DFT results

compound  space group  functional  result  experimental value
ε-diiron nitride (Fe2N)  -  r²SCAN  distance to the convex hull 108 meV per atom; cohesive energy (E_coh) 4.71 eV per atom; density of states at the Fermi energy 0.47 per eV per atom; band value of the electronic specific heat coefficient 3.33 mJ/(mol K²); theoretical density 6.90 g/cm^3  Fe2N (phase not stated): density = 7.08 g/cm³ (X-ray density)
monoclinic CoNi₂  C2/m, monoclinic  r²SCAN  distance to the convex hull 88 meV per atom; cohesive energy (E_coh) 4.61 eV per atom; density of states at the Fermi energy 1.19 per eV per atom; band value of the electronic specific heat coefficient 8.40 mJ/(mol K²); theoretical density 9.12 g/cm^3  -
orthorhombic BNbPt  Cmcm, orthorhombic  r²SCAN  distance to the convex hull 8 meV per atom; cohesive energy (E_coh) 6.87 eV per atom; density of states at the Fermi energy 0.37 per eV per atom; band value of the electronic specific heat coefficient 2.64 mJ/(mol K²); theoretical density 13.05 g/cm^3; formation energy with SOC -0.759 eV per atom  -
U2PN2  P-3m1  r²SCAN  distance to the convex hull 0.0 meV per atom; cohesive energy (E_coh) 6.38 eV per atom; density of states at the Fermi energy 0.54 per eV per atom; band value of the electronic specific heat coefficient 6.40 mJ/(mol K²); theoretical density 10.76 g/cm^3; formation energy with SOC -1.663 eV per atom  -
tetragonal CuGa₂LaPt  P4/nmm, tetragonal  r²SCAN  distance to the convex hull 56 meV per atom; cohesive energy (E_coh) 4.59 eV per atom; density of states at the Fermi energy 0.54 per eV per atom; band value of the electronic specific heat coefficient 6.35 mJ/(mol K²); theoretical density 9.57 g/cm^3; formation energy with SOC -0.746 eV per atom  -
tetragonal AuNbPdZn  P4mm, tetragonal  r²SCAN  distance to the convex hull 67 meV per atom; cohesive energy (E_coh) 4.18 eV per atom; density of states at the Fermi energy 0.48 per eV per atom; band value of the electronic specific heat coefficient 4.56 mJ/(mol K²); theoretical density 12.19 g/cm^3; formation energy with SOC -0.334 eV per atom  -
orthorhombic Al₃GaV₁₂  Pmmm, orthorhombic  r²SCAN  distance to the convex hull 83 meV per atom; cohesive energy (E_coh) 4.55 eV per atom; density of states at the Fermi energy 1.10 per eV per atom; band value of the electronic specific heat coefficient 41.4 mJ/(mol K²); theoretical density 5.71 g/cm^3  -
monoclinic Ag₂La₈Sn  C2/m, monoclinic  r²SCAN  distance to the convex hull 30 meV per atom; cohesive energy (E_coh) 3.95 eV per atom; density of states at the Fermi energy 1.02 per eV per atom; band value of the electronic specific heat coefficient 26.5 mJ/(mol K²); theoretical density 6.79 g/cm^3; formation energy with SOC -0.271 eV per atom  -